First-principles data

Q: What does r²SCAN give for BiGa2MgNi2 [P-3m1, No. 164]?
A: The density ρ is 7.45 g/cm^3, the ΔE vs. competing phases is 85 meV/atom, the E_coh is 3.43 eV atom⁻¹ and the density of states at the Fermi level is 0.37 per eV per atom.